Simulation summary

Ga4N6ScY [Cm, No. 8] by r²SCAN => unit-cell volume (Z = 2) 307.5 Å³
Al2MgO4 spinel by GGA-PBEsol => unit-cell volume 532.5 Å³, number of formula units Z 8